Calculated properties

Ti4WRu3 [P4/mmm, tetragonal]; r²SCAN; cell volume V (Z = 1): 118.3 Å³; volume per atom: 14.78 Å³
Ta3Nb4C2N5 [R3m, rhombohedral]; r²SCAN; unit cell volume (hexagonal axes): 458.8 Å³; number of atoms in the cell: 42
Ac2MnReO6 [Fm-3m, cubic]; r2SCAN+U; unit-cell volume: 539.6 Å³; number of formula units Z: 4; volume per atom: 13.49 Å³
Sr2Au2AsPO8 [Amm2]; MACE-MPA-0 (machine-learned potential); cell volume V (28 atoms): 428.0 Å³
InScB2N4 [I-42m, tetragonal]; PBEsol; conventional cell volume: 153.5 Å³; number of atoms in the cell: 16
Li2In2W3TeO16 [P2, monoclinic]; r²SCAN; volume of the conventional unit cell: 278.2 Å³; number of atoms in the cell: 24
Sn2Ge2S3Se [Cm, monoclinic]; LDA; unit-cell volume: 350.0 Å³; number of formula units Z: 2
cubic strontium tin oxide; rigid-ion Morse (force field); volume of the unit cell (Z = 1): 67.31 Å³